Simulation summary

When the point defect V_Bi in aluminum bismuth antimonide Al2BiSb (I-42d) is calculated with HSE, the (3+/1+) transition level above the valence band is 0.04 eV, the (3+/1+) transition level below the conduction band is 1.23 eV, the (1+/1−) transition level above the valence band is 0.61 eV, the (1+/1−) transition level below the conduction band is 0.65 eV, the (1−/2−) double acceptor level above the valence band is 0.70 eV and the (1−/2−) double acceptor level below the conduction band is 0.56 eV.
We ran r2SCAN+rVV10 with HSE06 band edges on the point defect Rb_i in rubidium potassium sulfide RbKS (Pnma) and found that its (1+/0) donor level above the valence band is 3.33 eV and its (1+/0) donor level below the conduction band is 0.08 eV.
When the point defect O_Se in antifluorite sodium selenide is calculated with r2SCAN+rVV10 with HSE06 band edges, the (1+/0) donor level above the valence band is 0.60 eV and the (1+/0) donor level below the conduction band is 2.44 eV.
When the point defect Sn_Sr in SrSn(PO4)2 (C2/c) is calculated with r2SCAN with HSE06 band edges (remark: further charges may be stable), the (2+/1+) double donor level above the valence band is 1.45 eV, the (2+/1+) double donor level below the conduction band is 4.38 eV, the (1+/0) donor level above the valence band is 1.50 eV and the (1+/0) donor level below the conduction band is 4.32 eV.
We ran HSE on the point defect Si_Ga in ordered Ga1.75Al0.25O3 (P-1) (crystallographic site 2i, (x, y, z) = (0.09, 0.09, 0.7)) and found that its (1+/0) donor level above the valence band is 4.34 eV and its (1+/0) donor level below the conduction band is 0.04 eV.
When Se on O's site in YScO2Se (P21/m) (site 2e at 0.97 0.25 0.1) is calculated with r2SCAN with HSE06 band edges, the (2+/0) transition level above the valence band is 1.36 eV and the (2+/0) transition level below the conduction band is 1.88 eV.
When the point defect Si_As in ZnAs2 (zinc diarsenide) (P43212) (Wyck. 8b, frac. coords. 0.17 0.69 0.45) is calculated with r2SCAN with HSE06 band edges, the (0/1−) acceptor level above the valence band is 0.43 eV and the (0/1−) acceptor level below the conduction band is 1.30 eV.
We ran r2SCAN with HSE06 band edges on the point defect Sn_Sb in SbP5O14 (Pnma) and found that its (1+/0) donor level above the valence band is 2.50 eV, its (1+/0) donor level below the conduction band is 3.82 eV, its (0/1−) acceptor level above the valence band is 2.77 eV and its (0/1−) acceptor level below the conduction band is 3.55 eV.
When the point defect Li_Zn in ordered Cd0.5Zn0.5O (Pna21) is calculated with HSE, the (1+/1−) transition level above the valence band is 0.28 eV and the (1+/1−) transition level below the conduction band is 1.33 eV.
We ran HSE on the point defect Fe_Al in α-alumina (R-3c) and found that its (1−/2−) double acceptor level above the valence band is 7.54 eV and its (1−/2−) double acceptor level below the conduction band is 0.56 eV.
When F on O's site next to a vacancy of Sc in cubic Sc2O3 (Ia-3) is calculated with PBE0 (remark: the host may rearrange around F_O–v_Sc(+1)), the (1+/2−) transition level above the valence band is 1.97 eV.
When F on O's site in LaNb7O12 (P21/c) (site 2a at 0 0 0) is calculated with HSE (remark: further charges may be stable), the (1+/0) donor level above the valence band is 0.89 eV and the (1+/0) donor level below the conduction band is 0.32 eV.
We ran r2SCAN with HSE06 band edges on the point defect K_Ba in BaBiSbO6 (P-31c) (remark: further charges may be stable) and found that its (0/1−) acceptor level above the valence band is 1.07 eV and its (0/1−) acceptor level below the conduction band is 2.29 eV.
When interstitial Se in CsAsSe2 (Pbca) is calculated with r2SCAN+rVV10 with HSE06 band edges (remark: further charges may be stable), the (0/2−) transition level above the valence band is 1.37 eV and the (0/2−) transition level below the conduction band is 0.63 eV.
When Mg on Li's site in CsLiHgTe2 (I-4m2) is calculated with HSE, the (1+/0) donor level above the valence band is 1.49 eV and the (1+/0) donor level below the conduction band is 0.01 eV.
We ran r2SCAN with HSE06 band edges on the point defect V_Se in ordered ZnSe0.2S0.8 (I-4m2) and found that its (2+/0) transition level above the valence band is 1.45 eV, its (2+/0) transition level below the conduction band is 1.59 eV, its (0/1−) acceptor level above the valence band is 2.44 eV, its (0/1−) acceptor level below the conduction band is 0.60 eV, its (1−/2−) double acceptor level above the valence band is 2.54 eV and its (1−/2−) double acceptor level below the conduction band is 0.50 eV.